Calculations on p-type carriers in aphthitalite (K3Na(SO4)2) with r²SCAN+SOC (remark: The holes are so heavy that they may hop rather than move in bands, which the calculation assumes) yield a S at carrier concentration 1e+18 cm⁻³ and T = 600 K of 861 μV K⁻¹, a S at carrier concentration 1e+19 cm⁻³ and T = 600 K of 662 μV K⁻¹, a S at carrier concentration 1e+20 cm⁻³ and T = 600 K of 464 μV K⁻¹ and a S at carrier concentration 1e+21 cm⁻³ and T = 600 K of 265 μV K⁻¹.
With HSE06+SOC, we obtain for p-type carriers in CaSiTeO6 (P312, No. 149) (remark: The holes are so heavy that they may hop rather than move in bands, which the calculation assumes) a S at carrier concentration 1e+18 cm⁻³ and T = 600 K of 886 μV K⁻¹, a S at carrier concentration 1e+19 cm⁻³ and T = 600 K of 688 μV K⁻¹, a S at carrier concentration 1e+20 cm⁻³ and T = 600 K of 489 μV K⁻¹ and a S at carrier concentration 1e+21 cm⁻³ and T = 600 K of 291 μV K⁻¹.
With r²SCAN+SOC, we obtain for holes in Cu4CdZnSn2S8 (P-42m) (remark: The undoped crystal's own electrons and holes change the coefficient by 10 μV/K or more up to 10¹⁹ per cm³ at 600 K and up to 10²⁰ at 900 K, and the second set's often at heavier doping and lower temperature too. Those values, of which some even have their sign reversed, hang on the gap, and on giving electrons and holes the same relaxation time. r2SCAN usually makes a gap too narrow. HSE06 gives these bands a gap of 1.13 eV) a S at carrier concentration 1e+18 cm⁻³ and T = 600 K of -98 μV K⁻¹, a S at carrier concentration 1e+19 cm⁻³ and T = 600 K of 392 μV K⁻¹, a S at carrier concentration 1e+20 cm⁻³ and T = 600 K of 296 μV K⁻¹ and a S at carrier concentration 1e+21 cm⁻³ and T = 600 K of 123 μV K⁻¹.
With HSE06+SOC, we obtain for p-type carriers in BaSrTi2O6 (P4/mmm, No. 123) a S at carrier concentration 1e+18 cm⁻³ and T = 600 K of 806 μV K⁻¹, a S at carrier concentration 1e+19 cm⁻³ and T = 600 K of 607 μV K⁻¹, a S at carrier concentration 1e+20 cm⁻³ and T = 600 K of 409 μV K⁻¹ and a S at carrier concentration 1e+21 cm⁻³ and T = 600 K of 216 μV K⁻¹.
With HSE06+SOC, we obtain for p-type carriers in 6R-PbI2 a S at carrier concentration 1e+18 cm⁻³ and T = 600 K of 615 μV K⁻¹, a S at carrier concentration 1e+19 cm⁻³ and T = 600 K of 420 μV K⁻¹, a S at carrier concentration 1e+20 cm⁻³ and T = 600 K of 254 μV K⁻¹ and a S at carrier concentration 1e+21 cm⁻³ and T = 600 K of 156 μV K⁻¹.
Calculations on electrons in pseudowollastonite-type BaGeO3 (C2/c) with r²SCAN+SOC yield a S at carrier concentration 1e+18 cm⁻³ and T = 600 K of -485 μV K⁻¹, a S at carrier concentration 1e+19 cm⁻³ and T = 600 K of -289 μV K⁻¹ and a S at carrier concentration 1e+20 cm⁻³ and T = 600 K of -118 μV K⁻¹.
With r²SCAN+SOC, we obtain for p-type carriers in SrTiO3 (R-3c, No. 167) a S at carrier concentration 1e+18 cm⁻³ and T = 600 K of 819 μV K⁻¹, a S at carrier concentration 1e+19 cm⁻³ and T = 600 K of 620 μV K⁻¹, a S at carrier concentration 1e+20 cm⁻³ and T = 600 K of 422 μV K⁻¹ and a S at carrier concentration 1e+21 cm⁻³ and T = 600 K of 226 μV K⁻¹.
Calculations on electrons in MgCdZn2O4 (I-42m) with HSE06+SOC yield a S at carrier concentration 1e+18 cm⁻³ and T = 600 K of -417 μV K⁻¹, a S at carrier concentration 1e+19 cm⁻³ and T = 600 K of -226 μV K⁻¹ and a S at carrier concentration 1e+20 cm⁻³ and T = 600 K of -78 μV K⁻¹.
With HSE06+SOC, we obtain for holes in Ag2MgSnS4 (I-4) a S at carrier concentration 1e+18 cm⁻³ and T = 600 K of 691 μV K⁻¹, a S at carrier concentration 1e+19 cm⁻³ and T = 600 K of 493 μV K⁻¹, a S at carrier concentration 1e+20 cm⁻³ and T = 600 K of 303 μV K⁻¹ and a S at carrier concentration 1e+21 cm⁻³ and T = 600 K of 145 μV K⁻¹.
With HSE06+SOC, we obtain for holes in SrYAgSe3 (Cmcm) a S at carrier concentration 1e+18 cm⁻³ and T = 600 K of 571 μV K⁻¹, a S at carrier concentration 1e+19 cm⁻³ and T = 600 K of 376 μV K⁻¹, a S at carrier concentration 1e+20 cm⁻³ and T = 600 K of 200 μV K⁻¹ and a S at carrier concentration 1e+21 cm⁻³ and T = 600 K of 71 μV K⁻¹.
With HSE06+SOC, we obtain for holes in Bi2SiO5 (Cmc21) a S at carrier concentration 1e+18 cm⁻³ and T = 600 K of 693 μV K⁻¹, a S at carrier concentration 1e+19 cm⁻³ and T = 600 K of 495 μV K⁻¹, a S at carrier concentration 1e+20 cm⁻³ and T = 600 K of 301 μV K⁻¹ and a S at carrier concentration 1e+21 cm⁻³ and T = 600 K of 132 μV K⁻¹.
Calculations on p-type carriers in ZrCl (R-3m, No. 166) with HSE06+SOC yield a S at carrier concentration 1e+18 cm⁻³ and T = 600 K of -32 μV K⁻¹, a S at carrier concentration 1e+19 cm⁻³ and T = 600 K of -31 μV K⁻¹, a S at carrier concentration 1e+20 cm⁻³ and T = 600 K of -18 μV K⁻¹ and a S at carrier concentration 1e+21 cm⁻³ and T = 600 K of 28 μV K⁻¹.
Calculations on free carriers (electrons) in BaCa2PdO5 (Immm, No. 71) with HSE06+SOC yield a S at carrier concentration 1e+18 cm⁻³ and T = 600 K of -604 μV K⁻¹, a S at carrier concentration 1e+19 cm⁻³ and T = 600 K of -408 μV K⁻¹, a S at carrier concentration 1e+20 cm⁻³ and T = 600 K of -230 μV K⁻¹ and a S at carrier concentration 1e+21 cm⁻³ and T = 600 K of -73 μV K⁻¹.
With r²SCAN+SOC, we obtain for free carriers (electrons) in MgCdSe2 (Cm, No. 8) a S at carrier concentration 1e+18 cm⁻³ and T = 600 K of -360 μV K⁻¹, a S at carrier concentration 1e+19 cm⁻³ and T = 600 K of -175 μV K⁻¹ and a S at carrier concentration 1e+20 cm⁻³ and T = 600 K of -54 μV K⁻¹.
Calculations on free carriers (electrons) in CaCu4As2 (R-3m, No. 166) with r²SCAN+SOC (remark: The undoped crystal's own electrons and holes change the coefficient by 10 μV/K or more up to 10²¹ per cm³ at 300 K, up to 10²¹ at 600 K and up to 10²¹ at 900 K, and the second set's often at heavier doping and lower temperature too. Those values hang on the overlap, and on giving electrons and holes the same relaxation time. r2SCAN can close a real gap. HSE06 gives these bands no gap) yield a S at carrier concentration 1e+18 cm⁻³ and T = 600 K of -18 μV K⁻¹, a S at carrier concentration 1e+19 cm⁻³ and T = 600 K of -18 μV K⁻¹, a S at carrier concentration 1e+20 cm⁻³ and T = 600 K of -18 μV K⁻¹ and a S at carrier concentration 1e+21 cm⁻³ and T = 600 K of -13 μV K⁻¹.
With r²SCAN+SOC, we obtain for holes in Sr4Ta2O9 (P63/m) (remark: The holes are so heavy that they may hop rather than move in bands, which the calculation assumes) a S at carrier concentration 1e+18 cm⁻³ and T = 600 K of 802 μV K⁻¹, a S at carrier concentration 1e+19 cm⁻³ and T = 600 K of 603 μV K⁻¹, a S at carrier concentration 1e+20 cm⁻³ and T = 600 K of 405 μV K⁻¹ and a S at carrier concentration 1e+21 cm⁻³ and T = 600 K of 205 μV K⁻¹.
With HSE06+SOC, we obtain for p-type carriers in WMo3Te2Se6 (P3m1, No. 156) a S at carrier concentration 1e+18 cm⁻³ and T = 600 K of 619 μV K⁻¹, a S at carrier concentration 1e+19 cm⁻³ and T = 600 K of 428 μV K⁻¹, a S at carrier concentration 1e+20 cm⁻³ and T = 600 K of 230 μV K⁻¹ and a S at carrier concentration 1e+21 cm⁻³ and T = 600 K of 54 μV K⁻¹.
Calculations on p-type carriers in Sr3Ga3Ge2SbO14 (P321, No. 150) with r²SCAN+SOC (remark: The holes are so heavy that they may hop rather than move in bands, which the calculation assumes) yield a S at carrier concentration 1e+18 cm⁻³ and T = 600 K of 820 μV K⁻¹, a S at carrier concentration 1e+19 cm⁻³ and T = 600 K of 622 μV K⁻¹, a S at carrier concentration 1e+20 cm⁻³ and T = 600 K of 423 μV K⁻¹ and a S at carrier concentration 1e+21 cm⁻³ and T = 600 K of 223 μV K⁻¹.
With HSE06+SOC, we obtain for free carriers (electrons) in Ta2O5 (Pmma, No. 51) a S at carrier concentration 1e+18 cm⁻³ and T = 600 K of -562 μV K⁻¹, a S at carrier concentration 1e+19 cm⁻³ and T = 600 K of -365 μV K⁻¹, a S at carrier concentration 1e+20 cm⁻³ and T = 600 K of -182 μV K⁻¹ and a S at carrier concentration 1e+21 cm⁻³ and T = 600 K of -81 μV K⁻¹.
Calculations on p-type carriers in Zn2Sn2Sb3P (C2, No. 5) with HSE06+SOC yield a S at carrier concentration 1e+18 cm⁻³ and T = 600 K of 448 μV K⁻¹, a S at carrier concentration 1e+19 cm⁻³ and T = 600 K of 269 μV K⁻¹ and a S at carrier concentration 1e+20 cm⁻³ and T = 600 K of 132 μV K⁻¹.
Calculations on p-type carriers in Ca2NCl (R-3m, No. 166) with HSE06+SOC (remark: The holes are so heavy that they may hop rather than move in bands, which the calculation assumes) yield a S at carrier concentration 1e+18 cm⁻³ and T = 600 K of 904 μV K⁻¹, a S at carrier concentration 1e+19 cm⁻³ and T = 600 K of 705 μV K⁻¹, a S at carrier concentration 1e+20 cm⁻³ and T = 600 K of 507 μV K⁻¹ and a S at carrier concentration 1e+21 cm⁻³ and T = 600 K of 308 μV K⁻¹.
Calculations on electrons in Ba4AgSb3O12 (Im-3m) with HSE06+SOC yield a S at carrier concentration 1e+18 cm⁻³ and T = 600 K of -416 μV K⁻¹, a S at carrier concentration 1e+19 cm⁻³ and T = 600 K of -224 μV K⁻¹ and a S at carrier concentration 1e+20 cm⁻³ and T = 600 K of -75 μV K⁻¹.
With r²SCAN+SOC, we obtain for holes in Ag2HgSnTeS3 (Cm) (remark: The undoped crystal's own electrons and holes change the coefficient by 10 μV/K or more up to 10¹⁹ per cm³ at 300 K, up to 10²⁰ at 600 K and up to 10²⁰ at 900 K, and the second set's often at heavier doping and lower temperature too. Those values, of which some even have their sign reversed, hang on the gap, and on giving electrons and holes the same relaxation time. r2SCAN usually makes a gap too narrow. HSE06 gives these bands a gap of 0.66 eV) a S at carrier concentration 1e+18 cm⁻³ and T = 600 K of -61 μV K⁻¹, a S at carrier concentration 1e+19 cm⁻³ and T = 600 K of 86 μV K⁻¹, a S at carrier concentration 1e+20 cm⁻³ and T = 600 K of 262 μV K⁻¹ and a S at carrier concentration 1e+21 cm⁻³ and T = 600 K of 99 μV K⁻¹.
Calculations on p-type carriers in InNbB2O6 (Pmn21, No. 31) with r²SCAN+SOC yield a S at carrier concentration 1e+18 cm⁻³ and T = 600 K of 687 μV K⁻¹, a S at carrier concentration 1e+19 cm⁻³ and T = 600 K of 489 μV K⁻¹, a S at carrier concentration 1e+20 cm⁻³ and T = 600 K of 295 μV K⁻¹ and a S at carrier concentration 1e+21 cm⁻³ and T = 600 K of 126 μV K⁻¹.
With r²SCAN+SOC, we obtain for p-type carriers in LiBaBS3 (P21/c, No. 14) a S at carrier concentration 1e+18 cm⁻³ and T = 600 K of 641 μV K⁻¹, a S at carrier concentration 1e+19 cm⁻³ and T = 600 K of 443 μV K⁻¹, a S at carrier concentration 1e+20 cm⁻³ and T = 600 K of 249 μV K⁻¹ and a S at carrier concentration 1e+21 cm⁻³ and T = 600 K of 83 μV K⁻¹.
With HSE06+SOC, we obtain for free carriers (electrons) in MgGa2SnAs4 (I-42m, No. 121) a S at carrier concentration 1e+18 cm⁻³ and T = 600 K of -270 μV K⁻¹, a S at carrier concentration 1e+19 cm⁻³ and T = 600 K of -121 μV K⁻¹ and a S at carrier concentration 1e+20 cm⁻³ and T = 600 K of -91 μV K⁻¹.
Calculations on p-type carriers in IrTaO4 (I41md, No. 109) with r²SCAN+SOC (remark: The undoped crystal's own electrons and holes change the coefficient by 10 μV/K or more up to 10¹⁸ per cm³ at 900 K, and the second set's often at heavier doping and lower temperature too. Those values hang on the gap, and on giving electrons and holes the same relaxation time. r2SCAN usually makes a gap too narrow. HSE06 gives these bands a gap of 2.34 eV) yield a S at carrier concentration 1e+18 cm⁻³ and T = 600 K of 705 μV K⁻¹, a S at carrier concentration 1e+19 cm⁻³ and T = 600 K of 507 μV K⁻¹, a S at carrier concentration 1e+20 cm⁻³ and T = 600 K of 312 μV K⁻¹ and a S at carrier concentration 1e+21 cm⁻³ and T = 600 K of 136 μV K⁻¹.
With HSE06+SOC, we obtain for electrons in MgCdS2 (Cm) a S at carrier concentration 1e+18 cm⁻³ and T = 600 K of -400 μV K⁻¹, a S at carrier concentration 1e+19 cm⁻³ and T = 600 K of -210 μV K⁻¹ and a S at carrier concentration 1e+20 cm⁻³ and T = 600 K of -69 μV K⁻¹.
With HSE06+SOC, we obtain for electrons in RbLi(BH4)2 (Cmc21) a S at carrier concentration 1e+18 cm⁻³ and T = 600 K of -532 μV K⁻¹, a S at carrier concentration 1e+19 cm⁻³ and T = 600 K of -336 μV K⁻¹ and a S at carrier concentration 1e+20 cm⁻³ and T = 600 K of -153 μV K⁻¹.
Calculations on electrons in Hg3BeTe4 (P-43m) with HSE06+SOC yield a S at carrier concentration 1e+18 cm⁻³ and T = 600 K of -242 μV K⁻¹ and a S at carrier concentration 1e+19 cm⁻³ and T = 600 K of -96 μV K⁻¹.
Calculations on free carriers (electrons) in YHfF7 (P21, No. 4) with r²SCAN+SOC yield a S at carrier concentration 1e+18 cm⁻³ and T = 600 K of -720 μV K⁻¹, a S at carrier concentration 1e+19 cm⁻³ and T = 600 K of -522 μV K⁻¹, a S at carrier concentration 1e+20 cm⁻³ and T = 600 K of -325 μV K⁻¹ and a S at carrier concentration 1e+21 cm⁻³ and T = 600 K of -138 μV K⁻¹.
Calculations on free carriers (electrons) in Sc4Se5S (C2/m, No. 12) with HSE06+SOC yield a S at carrier concentration 1e+18 cm⁻³ and T = 600 K of -252 μV K⁻¹, a S at carrier concentration 1e+19 cm⁻³ and T = 600 K of -334 μV K⁻¹ and a S at carrier concentration 1e+20 cm⁻³ and T = 600 K of -148 μV K⁻¹.